Simulation summary

Q: What does DFT-PBEsol give for a neutral La interstitial in LaHf2Ir2 in I4/mmm (25-atom cell)?
A: The D(E) averaged from about 0.4 eV below to about 0.4 eV above E_F is 0.687 states/eV per atom.

Task: estimate the DFT-r2SCAN result for RuCuZn2 in Pm-3m.
Answer: D(E) averaged from about 0.4 eV below to about 0.4 eV above E_F 0.565 states/eV per atom, spin polarization near the Fermi level -29.18 %, maximum local spin moment 1.254 Bohr magnetons and energy relative to the Fm-3m ordering 24.35 meV atom⁻¹

Task: estimate the DFT-r2SCAN result for Hf5Nb3CN7 in Pm.
Answer: D(E) averaged from about 0.4 eV below to about 0.4 eV above E_F 0.367 states/eV per atom

Q: What does DFT-r2SCAN give for AgCu8In3 in Cm?
A: The D(E) averaged from about 0.4 eV below to about 0.4 eV above E_F is 0.358 states/eV per atom.

Q: What does DFT-r2SCAN give for the point defect Hf_Ca in CaRuPd2Ga4 in R-3m (substitution level 1/4)?
A: The D(E) averaged from about 0.4 eV below to about 0.4 eV above E_F is 0.373 states/eV per atom.

Task: estimate the r2SCAN+D3(BJ)+SOC result for C8H6N2O2Te4 in P-1 ((010) in-plane biaxial strain of -1.5%).
Answer: D(E) averaged from about 0.4 eV below to about 0.4 eV above E_F 0.087 states/eV per atom

Q: What does v2-sregTM give for BaMg3Ag2 in P6/mmm?
A: The D(E) averaged from about 0.4 eV below to about 0.4 eV above E_F is 0.587 states/eV per atom.

Q: What does BEEF-vdW give for Ti8CoZn3 in P4/mmm?
A: The D(E) averaged from about 0.4 eV below to about 0.4 eV above E_F is 0.898 states/eV per atom, the spin polarization near the Fermi level is -0.18 % and the maximum local spin moment is 0.625 Bohr magnetons.

Q: What does r2SCAN-L give for the neutral point defect V_Si (next to 4 Hf, 1 Nb and 4 Si) in HfTiNbSi6 in Cm (36 atoms per supercell)?
A: The D(E) averaged from about 0.4 eV below to about 0.4 eV above E_F is 0.636 states/eV per atom.

Q: What does optB88-vdW give for TiMo2NbTe3Se5 in Pm?
A: The D(E) averaged from about 0.4 eV below to about 0.4 eV above E_F is 0.664 states/eV per atom.

Task: estimate the DFT-r2SCAN result for the point defect Sn_Fe in FeSi in Pm-3m (6.25% Sn doping).
Answer: D(E) averaged from about 0.4 eV below to about 0.4 eV above E_F 0.399 states/eV per atom, spin polarization near the Fermi level 36.32 %, net spin magnetization integrated over the cell 1.931 Bohr magnetons and maximum local spin moment 0.860 Bohr magnetons

Task: estimate the mBEEF result for WPd7Pt in Imm2.
Answer: D(E) averaged from about 0.4 eV below to about 0.4 eV above E_F 0.776 states/eV per atom

Task: estimate the DFT-r2SCAN result for the point defect Au_Pd in TiPdNi4 in F-43m (substitution level 1/4).
Answer: D(E) averaged from about 0.4 eV below to about 0.4 eV above E_F 0.923 states/eV per atom

Task: estimate the r2SCAN+D3(BJ)-ATM result for Au2Ca2BiSb in P-4m2.
Answer: D(E) averaged from about 0.4 eV below to about 0.4 eV above E_F 0.084 states/eV per atom and formation energy referenced to the F-43m phases of AuCaBi and AuCaSb 2.073 meV atom⁻¹

Task: estimate the HLE17 result for the point defect Pt_Pd (site 2 of 2) in D022 TaPd3 (substitution level 1/27).
Answer: D(E) averaged from about 0.4 eV below to about 0.4 eV above E_F 0.511 states/eV per atom

Q: What does DFT-PBEsol give for VTaS4 in P2/c (remark: doubtful: the cells may be in different spin or electronic states, so their differences needn't come from the stated change)?
A: The D(E) averaged from about 0.4 eV below to about 0.4 eV above E_F is 0.618 states/eV per atom.

Task: estimate the BEEF-vdW result for Zr3Pt4Si4 in Immm.
Answer: D(E) averaged from about 0.4 eV below to about 0.4 eV above E_F 0.349 states/eV per atom

Q: What does DFT-PBEsol give for Pd2Ni in P-1?
A: The D(E) averaged from about 0.4 eV below to about 0.4 eV above E_F is 1.535 states/eV per atom, the spin polarization near the Fermi level is -47.68 % and the maximum local spin moment is 0.895 Bohr magnetons.

Q: What does DFT-r2SCAN give for BaMg4In8 in C2/m?
A: The D(E) averaged from about 0.4 eV below to about 0.4 eV above E_F is 0.371 states/eV per atom.

Task: estimate the DFT-HSE06 result for ZnPbSb2 in I-42d.
Answer: D(E) averaged from about 0.4 eV below to about 0.4 eV above E_F 0.068 states/eV per atom

Q: What does DFT-PBEsol give for ordered PtGe0.5Si0.5 in Pmc21?
A: The D(E) averaged from about 0.4 eV below to about 0.4 eV above E_F is 0.261 states/eV per atom.

Q: What does DFT-r2SCAN give for Hf4C2TeSe in R3m (m/n superlattice, m = 2, n = 2)?
A: The D(E) averaged from about 0.4 eV below to about 0.4 eV above E_F is 0.154 states/eV per atom.

Task: estimate the DFT-r2SCAN result for Sc5SiTe5 in C2/m.
Answer: D(E) averaged from about 0.4 eV below to about 0.4 eV above E_F 0.301 states/eV per atom

Q: What does DFT-r2SCAN give for Pt2Ni3TiAl6 in Amm2 (+2.25% uniaxial strain along [100], other dimensions held) (remark: doubtful: the average over energy may be far from the value at the Fermi level itself, and can even change the other way)?
A: The D(E) averaged from about 0.4 eV below to about 0.4 eV above E_F is 0.438 states/eV per atom.